DFT results

With hybrid DFT (HSE06), we obtain for uranium(V,VI) oxide (space group Cmmm) (under biaxial strain of +2.25% in the (010) plane, other dimensions fixed) a largest on-site spin moment of 0.854 μB, a strain energy of 20.75 meV per atom and an average in-plane normal stress (+ tensile, − compressive) of 9.251 GPa.
With r2SCAN+U, we obtain for CaMnGe2O7 (space group C2) an average Bader volume of Ca of 11.5 Å3, an average Bader volume of Mn of 6.9 Å3, an average Bader volume of Ge of 7.7 Å3 and an average Bader volume of O of 13.7 Å3.
Calculations on O_i in calcium scandate (space group Cmcm) with r2SCAN with HSE06 band edges yield an E_CBM - E(+2/+1) of 4.46 eV, an E(+1/0) - E_VBM of 0.72 eV, a donor ionization energy (+1/0) of 3.76 eV, an E(0/-2) - E_VBM of 2.90 eV and an E_CBM - E(0/-2) of 1.58 eV.
Calculations on SrZnGa (space group C2/m) with DFT (r2SCAN) yield a ħω_p (intraband, unscreened) of 3.82 eV, a minimum unscreened plasma energy over polarizations of 2.90 eV, a lowest plasmon energy of 11.58 eV, an opaque-surface solar absorptance α_sol of 44 %, a visible light transmittance of a 10 nm film of 21 % and a hyperbolic bandwidth of 0.00 eV.
With DFT (LDA), we obtain for Ga_In (next to 4 P) in In4AlP3Sb2 (space group I-4m2) (site fraction 1/12) (remark: doubtful: it includes the strain energy of another functional's geometry) a ΔE_sub of -0.16 eV.
Calculations on Ti2InN (space group R-3m) with PBEsol+DMFT yield a maximum dynamically screened moment of a d shell in the paramagnetic state of 0.151 μB, a highest instantaneous on-site magnetic moment of the d electrons of 1.564 μB and a mass enhancement factor of 1.238.
Calculations on VW7 (space group P4/mmm) with DFT (r2SCAN) yield an electric field gradient (EFG) Vzz at vanadium nuclei of 0.03 ×10²¹ V/m².
Calculations on PtAlO4 (space group I41md) with DFT (r2SCAN) yield a bulk modulus of 244 GPa.
With DFT (r2SCAN), we obtain for Fe5Rh2Pd3 (space group C2/m) a magnetization M of 1.89 μB/atom.
Calculations on Sc3Hf2 (space group C2/c) with DFT (r2SCAN) yield a Hf atomic magnetic moment μ(Hf) of 0.04 μB.
With DFT (r2SCAN), we obtain for As_S (next to 1 Ag and 3 In) in AIS (space group Pmn21) (site fraction 1/16) an average DOS within approximately ±0.4 eV of the Fermi level of 0.132 states/eV per atom.
Calculations on C8H10MnN12 (space group P-1) with r2SCAN+rVV10 yield a B/G ratio of 2.11, a longitudinal speed of sound of 3.93 km/s, a transverse elastic wave velocity vt of 2.12 km/s, a Debye velocity of 2.37 km/s, a Debye temp. of 327 K and a minimum lattice thermal conductivity κ_min of 0.98 W m⁻¹ K⁻¹.
With DFT (r2SCAN), we obtain for BiScIn2O6 (space group R3) (at 300 K) an a-axis κph within one 100 nm crystallite of 2.7 W m⁻¹ K⁻¹, a κL along b in a single 100 nm grain of 2.7 W m⁻¹ K⁻¹ and a c-axis κph within one 100 nm crystallite of 2.5 W m⁻¹ K⁻¹.
Calculations on Ag2TiSeTe2 (space group Cmc21) (on the lattice of Ag2SnSeTe2) with PET-OMat-S (machine-learned potential) yield a lowest zone-center optical phonon frequency (negative if imaginary) of 22.24 1/cm.
With DFT (r2SCAN), we obtain for Sc4Cu3Ga16 (space group P4/mmm) a Sc 3d partial density of states at the Fermi level per eV per Sc atom of 0.64, a Cu 3d partial density of states at the Fermi level per eV per Cu atom of 0.12, a Ga 4s partial density of states at the Fermi level per eV per Ga atom of 0.10 and a Ga 4p partial density of states at the Fermi level per eV per Ga atom of 0.22.
Calculations on MgTe2O5(010) covered by Ta(110) with r2SCAN+rVV10 yield a shortest interfacial contact distance of 1.99 angstrom and an interfacial dipole energy of -0.294 eV.
With r2SCAN+rVV10 with HSE06 band edges, we obtain for v_O in Bi5Nb3O15 (space group Pnc2) (Wyckoff 4c, x = 0.48, y = 0.25, z = 0.36, in the chemical potential limit that most favors the defect) (remark: further charges may be stable; The perfect crystal gains by a distortion that a defect or a carrier set off in another calculation, so it is probably unstable at 0 K, and these numbers are for the undistorted form) an E_form at the VBM (q = +2) of -3.75 eV.
With DFT (r2SCAN), we obtain for Cs2HgZn3F12 (space group C2/m) a shortest Zn–F bond length of 1.93 angstrom, a shortest Hg–F bond length of 2.09 angstrom and a shortest Cs–F bond length of 3.16 angstrom.
With DFT-PBEsol, we obtain for Ta3Ni (space group Pm-3n) an average DOS within approximately ±0.2 eV of the Fermi level of 0.987 states/eV per atom, a polycrystalline shear modulus in the Voigt-Reuss-Hill approximation of 102.8 GPa, a VRH Young's modulus of 266.5 GPa, a c11 of 437.2 GPa, a c12 of 108.8 GPa and a c44 of 74.38 GPa.
With r2SCAN+D3(BJ)-ATM, we obtain for K2LaYTe4 (space group P2/m) a cell volume per atom of 36.8 Å³ per atom.
Calculations on F_Se in chalcopyrite silver gallium diselenide with hybrid DFT (HSE06) (remark: further charges may be stable) yield an E(+1/-1) - E_VBM of 1.34 eV and an E_CBM - E(+1/-1) of 0.06 eV.
With DFT (r2SCAN), we obtain for LaRh3SnB (space group Cmcm) a ħω_p (intraband, unscreened) of 2.44 eV, a minimum unscreened plasma energy over polarizations of 1.96 eV, a lowest plasmon energy of 8.24 eV, an opaque-surface solar absorptance α_sol of 48 %, a visible light transmittance of a 10 nm film of 26 % and a hyperbolic bandwidth of 0.00 eV.
Calculations on CuAl2BO6 (space group Pnma) with r2SCAN+U yield a D_calc of 4.36 g cm⁻³ and an E_compound − E_competing phases of 81 meV per atom.
With DFT (r2SCAN), we obtain for Ba2AgGa7 (space group P-4m2) an occupation n_4p per Ga atom of 2.3 and a normalized first moment of the occupied Ga 4p projected density of states about EF of -2.98 eV.
Calculations on Zn3SeS2 (space group Cc) with r2SCANh yield a calculated energy gap of 3.01 eV.
Calculations on CaMn3(P2O7)2 (space group P21/c) with r2SCAN+U yield an opposite-spin valence band edge below the VBM of 0.08 eV and an opposite-spin conduction band edge above the CBM of 0.19 eV.
Calculations on MgIn6Ga2 (space group Immm) with DFT (r2SCAN) yield an average Bader volume of Mg of 9.9 Å3, an average Bader volume of In of 27.6 Å3 and an average Bader volume of Ga of 21.6 Å3.
Calculations on tricopper antimonide (space group P63/mmc) with hybrid DFT (HSE06) yield a calculated energy gap of 0.00 eV.
Calculations on RhBe (space group Pm-3m) with DFT (r2SCAN) yield a colour parameter L* of 82, an a* value of 7, a CIE b* of 24 and a CIELAB chroma of 25.
Calculations on LiBa4Sb3O12 (space group Im-3m) with r2SCAN shifted to the HSE06 gap yield an energy at which direct absorption first reaches 10 per micrometre of 5.01 eV, an α_direct at λ = 589 nm of 0.00 per μm and a theoretical maximum power conversion efficiency of a 0.5 μm thick solar cell from direct absorption of 0.1 %.
With r2SCAN+rVV10 with HSE06 band edges, we obtain for K_Ba in BaYAgTe3 (space group Cmcm) (at the chemical potential limit most favorable to the defect) a defect formation enthalpy with the Fermi energy at midgap of -0.34 eV.
Calculations on Mg3AuGa3Ge2 (space group P-62m) with DFT (r2SCAN) yield a real part of the dielectric constant at a wavelength of 633 nm of 6.3 and an imaginary dielectric function ε2(633 nm) of 43.